Calculated properties

According to r2SCAN, tetragonal Fr$_{2}$AmO$_{4}$ in I4/mmm, no. 139 has an energy above hull (E$_{hull}$) of 0.0 meV/atom, a density of 8.32 g/cm³ and a ΔH$_{f}$ (incl. SOC) of -2.172 eV per atom.
According to r2SCAN, Ca2ZnF6 in P21/c has an energy above hull (E$_{hull}$) of 76 meV/atom, a cohesive energy of 4.83 eV per atom and a density of 3.48 g/cm³.